Simulation summary

Formula  Symmetry  Case  Method  Result
Mo₀.₇₃₃Mn₀.₂₆₇B  Cmcm  disordered solid solution  r2SCAN meta-GGA  V/N 10.0 Å³ per atom
Pt5AlP  P4/mmm  -  r2SCAN meta-GGA  Eliashberg coupling constant λ 0.15; share of the total EPC constant due to the three lowest-frequency phonon branches 39 %; superconducting Tc 0.00 K; anisotropic superconducting transition temperature 0.00 K; phonon-enhanced Sommerfeld coefficient 2.4 mJ/(K² mol of formula units); DOS at EF summed over both spin channels 0.13 per eV per atom